Calculated properties

[DFT (PBE)] GdRh3Si2 (Imma): cell volume V (Z = 4) = 386.9 Å³, volume per atom = 16.12 Å³
[OFR2] V-Rh-Ir compound VRh₂Ir (No. 123): cell volume V (4 atoms) = 53.79 Å³
[r2SCAN meta-GGA] LuCo4B4 (P42/n): cell volume V (Z = 2) = 176.8 Å³
[PET-MAD-S 1.6 (machine-learned potential)] Lu-Ta-Pt-Zn compound LuTaPtZn (No. 99): cell volume V = 72.29 Å³, number of atoms in the cell = 4